Within GFN1-xTB (tight binding), Mo₃ReSe₈ in Imm2 (remark: doubtful: it relaxed to a cell whose proportions differ from the given one's by over 8%) is found to have a unit-cell volume of 475.0 Å³ and a number of formula units Z of 2.
AsBa₂NbO₆ in P4/mmm was studied in GGA-PBEsol, where its unit-cell volume (10 atoms) equals 138.2 Å³ and its volume per atom equals 13.82 Å³.
Within GGA-PBEsol, Pb2TiZrO6 in P4/mcc is found to have a unit-cell volume of 260.0 Å³ and a number of atoms in the cell of 20.
Within HSE03, B₂HfMo in Amm2 is found to have a unit-cell volume (Z = 2) of 90.78 Å³.
SrCuTiO4 in I4mm was studied in GGA-PBE, where its unit-cell volume equals 168.4 Å³ and its number of formula units Z equals 2.
Within HSE, LiBC in P63/mmc is found to have a unit-cell volume (6 atoms) of 45.18 Å³ and a volume per atom of 7.530 Å³.
AlFe₃H in Pm-3m was studied in r²SCAN, where its unit-cell volume equals 50.75 Å³, its number of atoms in the cell equals 5 and its volume per atom equals 10.15 Å³.
Within PET-OMat-S (machine-learned potential), AgNi in R-3m is found to have a unit-cell volume (hexagonal axes, Z = 6) of 172.0 Å³.
BrLa₆N₃S₄ in Pnma was studied in r²SCAN, where its unit-cell volume equals 1342 Å³, its number of formula units Z equals 4 and its volume per atom equals 23.97 Å³.
Within GGA-PBEsol, cadmium selenite (CdSeO₃) in Pnma is found to have a unit-cell volume (Z = 4) of 235.1 Å³ and a volume per atom of 11.75 Å³.
Within GGA-PBEsol, Au₄InSn in C2 is found to have a unit-cell volume of 232.3 Å³, a number of atoms in the cell of 12 and a volume per atom of 19.36 Å³.
Within GGA-PBE, olivine-type GeMg₂Se₄ is found to have a unit-cell volume of 691.9 Å³, a number of atoms in the cell of 28 and a volume per atom of 24.71 Å³.
Within GGA-PBE, Ge₂S₃Sn in C2/m is found to have a unit-cell volume of 525.8 Å³ and a number of atoms in the cell of 24.
Ta₅W₄ in I4/mmm was studied in EAM (force field), where its unit-cell volume (18 atoms) equals 304.4 Å³ and its volume per atom equals 16.91 Å³.
FeNiPt₂ in P4/mmm was studied in MACE-MPA-0 (machine-learned potential), where its unit-cell volume (Z = 1) equals 55.12 Å³.
manganese telluride (MnTe) in Cmcm was studied in GGA-PBEsol (remark: doubtful), where its unit-cell volume equals 170.0 Å³ and its number of atoms in the cell equals 8.
HfZrSeS5 in Pm was studied in r2SCAN+rVV10, where its unit-cell volume equals 338.7 Å³ and its number of atoms in the cell equals 16.
GeLiNaO₆Te in R3 was studied in GGA-PBEsol, where its unit-cell volume (hexagonal axes) equals 352.3 Å³ and its number of atoms in the cell equals 30.
AsTeCl in F-43m was studied in r2SCAN+rVV10, where its unit-cell volume equals 1339 Å³ and its number of formula units Z equals 16.
LaNbO₆Ti in C2 was studied in r²SCAN, where its unit-cell volume (36 atoms) equals 461.9 Å³ and its volume per atom equals 12.83 Å³.
AgMo6S8 in R-3 was studied in r²SCAN, where its unit-cell volume (hexagonal axes, 45 atoms) equals 823.0 Å³ and its volume per atom equals 18.29 Å³.
In₂Se₃Zr in P2₁/m was studied in r2SCAN+rVV10, where its unit-cell volume (Z = 2) equals 325.3 Å³.
C18H10N4O4Zn in P-1 was studied in r2SCAN+rVV10, where its unit-cell volume (Z = 2) equals 734.1 Å³.
Within r2SCAN+rVV10, Br₈Cs₂In₃ in C2/m is found to have a unit-cell volume (Z = 2) of 920.9 Å³ and a volume per atom of 35.42 Å³.
BeZnS2 in P-4m2 was studied in PBEsol+D3(BJ), where its unit-cell volume (4 atoms) equals 64.65 Å³ and its volume per atom equals 16.16 Å³.
Hf3NiSi4 in Pm was studied in GGA-PBEsol, where its unit-cell volume equals 126.3 Å³ and its number of formula units Z equals 1.
Within r2SCAN+rVV10, KN₅W₄ in P4/mmm is found to have a unit-cell volume of 130.6 Å³, a number of atoms in the cell of 10 and a volume per atom of 13.06 Å³.
AlBa₂Si₂Zn in P-6m2 was studied in r²SCAN, where its unit-cell volume equals 164.6 Å³ and its number of atoms in the cell equals 6.
Within GGA-PBEsol, Pt7Ni in P2/m is found to have a unit-cell volume of 116.3 Å³ and a number of formula units Z of 1.
silicon tetrafluoride (SiF₄) in C2/c was studied in r2SCAN+D3(BJ) (remark: doubtful), where its unit-cell volume equals 271.4 Å³ and its number of atoms in the cell equals 20.
PbSSeSn in R3m was studied in GGA-PBE, where its unit-cell volume (hexagonal axes) equals 329.4 Å³ and its number of formula units Z equals 3.
Co₄Fe₃Ga₂ in P-3m1 was studied in HSE, where its unit-cell volume equals 109.6 Å³ and its number of formula units Z equals 1.